crystal, symmetry, case, functional, remark, result
Ir6NiFe, "P4/mmm, No. 123", -, r²SCAN, -, bandgap calculated with spin–orbit coupling (SOC) 0.00 eV
fcc Ni (111)/hexagonal Nb2AlC (0001) interface, -, -, r2SCAN+rVV10, -, work of separation 5.42 J/m^2; minimum distance across the interface d_min 2.44 angstrom; junction contact potential 0.352 eV
β-thorium tetrachloride, -, "Ta incorporated on the Th sublattice (Ta_Th), in the growth that favours it most", r2SCAN+rVV10 with HSE06 band edges, -, "defect formation energy ΔHD,q (q = +1, EF = EV) -0.99 eV; defect formation energy ΔHD,q (q = 0, EF = EV) 1.67 eV; defect formation energy ΔHD,q (q = -1, EF = EV) 5.30 eV"
tetragonal Nb3Si2 (110)/orthorhombic BaZnF4 (010) interface, -, -, r2SCAN+rVV10, -, minimum distance across the interface d_min 1.86 angstrom; interfacial dipole shift 1.61 eV
ordered CuGa0.5Al0.5Se2, "I-42m, No. 121", "Mg incorporated on the Cu sublattice (Mg_Cu), in the growth that favours it most", r2SCAN with HSE06 band edges, -, energy of defect formation with the Fermi level at the gap centre 0.55 eV
V2TaZrGe2, "P4mm, No. 99", -, r²SCAN, -, plasma energy ħω_p 3.29 eV; root-mean-square Fermi velocity 4.05 ×10⁵ m/s; ρ·λ 19.7 ×10⁻¹⁶ Ω m²; minimum plasma frequency 2.71 eV; maximum Drude plasma frequency 3.55 eV; ρλ product along the best axis 17.2 ×10⁻¹⁶ Ω m²
wurtz-kesterite SnZnLi2Se4, -, "Sn vacancy defect (Vac_Sn), in the growth that favours it most", r2SCAN with HSE06 band edges, -, energy of defect formation with the Fermi level at the gap centre 2.15 eV
MoV2Te6, "C2/m, No. 12", -, r2SCAN+rVV10, -, "interlayer d-spacing of the bulk 6.56 angstrom; d_min (interlayer, atom to atom) 3.65 angstrom"
PbGa5Ba5, "P-6m2, No. 187", -, r²SCAN, -, ρλ figure of merit along the worst transport axis 58.2 ×10⁻¹⁶ Ω m²
"Al in place of Si at the interface of CoSi2(111) on Si(111), type A", -, 0.65×10¹⁴ per cm², r²SCAN, the contact is strongly strained; an idealized interface; this method failed its lab check, interfacial segregation energy (Si bulk reference) -1.34 eV; segregation energy from bulk CoSi2 -0.49 eV
RhRu4Ti5, "P4/mmm, No. 123", -, r²SCAN, -, ρa(300 K) 19 μΩ·cm; c-axis resistivity at 300 K 27 μΩ·cm
Sr6Te5, C2/m, -, r2SCAN+rVV10, -, elastic stiffness C44 24.6 GPa; elastic stiffness C55 25.6 GPa; elastic stiffness C66 19.5 GPa; elastic stiffness C15 -7.9 GPa; elastic stiffness C25 7.2 GPa; elastic stiffness C35 -0.1 GPa
Ga4Sc2Ca, "Immm, No. 71", -, r²SCAN, -, Ca 3d partial density of states at the Fermi level per eV per Ca atom 0.31; Sc 3d partial density of states at the Fermi level per eV per Sc atom 1.15; Ga 4s partial density of states at the Fermi level per eV per Ga atom 0.019; Ga 4p partial density of states at the Fermi level per eV per Ga atom 0.34
AcSrCsBr6, "P-31c, No. 163", -, r2SCAN+rVV10, -, avg. Bader charge (Cs) 0.87 e; avg. Bader charge (Sr) 1.59 e; avg. Bader charge (Ac) 2.17 e; avg. Bader charge (Br) -0.77 e
Ir6RhCo5, "Immm, No. 71", -, r²SCAN, -, average volume per atom 12.9 Å³ per atom
C4H9Li2MoNO9, "C2/m, No. 12", -, r2SCAN+U+rVV10, -, calculated energy gap 4.13 eV